Simulation summary

With r2SCAN, we obtain for the Y-Pt-In-Sn compound Y2Pt4In3Sn in P-4m2 a spectral reflectance R(λ) at 450 nm of 46 %, a spectral reflectance R(λ) at 550 nm of 47 %, a spectral reflectance R(λ) at 633 nm of 55 % and a spectral reflectance R(λ) at 650 nm of 57 %. With r2SCAN, we obtain for NbPd6Ag in P4/mmm a spectral reflectance R(λ) at 450 nm of 63 %, a spectral reflectance R(λ) at 550 nm of 66 %, a spectral reflectance R(λ) at 633 nm of 66 % and a spectral reflectance R(λ) at 650 nm of 67 %. With r2SCAN, we obtain for the hafnium niobium nitride Hf5NbN6 in C2/m a spectral reflectance R(λ) at 450 nm of 75 %, a spectral reflectance R(λ) at 550 nm of 82 %, a spectral reflectance R(λ) at 633 nm of 85 % and a spectral reflectance R(λ) at 650 nm of 85 %. Calculations on ordered Cu3Ge0.5Si0.5 in P4/mmm with r2SCAN yield a spectral reflectance R(λ) at 450 nm of 44 %, a spectral reflectance R(λ) at 550 nm of 75 %, a spectral reflectance R(λ) at 633 nm of 86 % and a spectral reflectance R(λ) at 650 nm of 87 %.